Simulation summary

Task: estimate the r2SCAN+rVV10 result for PbUSn2S6 (No. 146).
Answer: average QTAIM atomic volume of Pb 24.9 Å³, average QTAIM atomic volume of U 18.0 Å³, average QTAIM atomic volume of Sn 22.3 Å³ and average QTAIM atomic volume of S 29.4 Å³

Task: estimate the r2SCAN+rVV10 result for KTaSe3 (No. 186).
Answer: average QTAIM atomic volume of K 22.4 Å³, average QTAIM atomic volume of Ta 13.2 Å³ and average QTAIM atomic volume of Se 34.2 Å³

Task: estimate the DFT (r2SCAN) result for PtAu2Zn2 (No. 65).
Answer: average QTAIM atomic volume of Pt 18.4 Å³, average QTAIM atomic volume of Au 19.8 Å³ and average QTAIM atomic volume of Zn 10.6 Å³

Task: estimate the DFT (r2SCAN) result for Sc2FePd9 (P4/mmm).
Answer: average QTAIM atomic volume of Sc 9.8 Å³, average QTAIM atomic volume of Fe 11.0 Å³ and average QTAIM atomic volume of Pd 16.9 Å³

Q: What does DFT (r2SCAN) give for Fe5Co3 (No. 10)?
A: The average QTAIM atomic volume of Fe is 11.2 Å³ and the average QTAIM atomic volume of Co is 11.8 Å³.

Task: estimate the DFT (r2SCAN) result for ordered Ta0.5Nb0.5ON (No. 12).
Answer: average QTAIM atomic volume of Ta 9.6 Å³, average QTAIM atomic volume of Nb 10.1 Å³, average QTAIM atomic volume of O 15.2 Å³ and average QTAIM atomic volume of N 14.9 Å³

Task: estimate the DFT (r2SCAN) result for CaCu2In (Pnma).
Answer: average QTAIM atomic volume of Ca 15.2 Å³, average QTAIM atomic volume of Cu 20.2 Å³ and average QTAIM atomic volume of In 25.3 Å³

Q: What does DFT (r2SCAN) give for In6Sn2Bi (No. 15)?
A: The average QTAIM atomic volume of In is 26.6 Å³, the average QTAIM atomic volume of Sn is 29.8 Å³ and the average QTAIM atomic volume of Bi is 33.8 Å³.

Task: estimate the r2SCAN+rVV10 result for Fr2EuBr4 (I4/mmm).
Answer: average QTAIM atomic volume of Fr 46.8 Å³, average QTAIM atomic volume of Eu 20.0 Å³ and average QTAIM atomic volume of Br 44.4 Å³

Q: What does r2SCAN+rVV10 give for C7H2AgI3O2 (No. 14)?
A: The average QTAIM atomic volume of Ag is 20.1 Å³, the average QTAIM atomic volume of H is 6.6 Å³, the average QTAIM atomic volume of C is 10.0 Å³, the average QTAIM atomic volume of O is 14.7 Å³ and the average QTAIM atomic volume of I is 42.0 Å³.

Q: What does DFT (r2SCAN) give for Mg4P2O (No. 139)?
A: The average QTAIM atomic volume of Mg is 5.6 Å³, the average QTAIM atomic volume of P is 35.8 Å³ and the average QTAIM atomic volume of O is 14.5 Å³.

Q: What does DFT (r2SCAN) give for monoclinic double perovskite Sr2CaMoO6?
A: The average QTAIM atomic volume of Sr is 16.5 Å³, the average QTAIM atomic volume of Ca is 11.1 Å³, the average QTAIM atomic volume of Mo is 8.3 Å³ and the average QTAIM atomic volume of O is 14.3 Å³.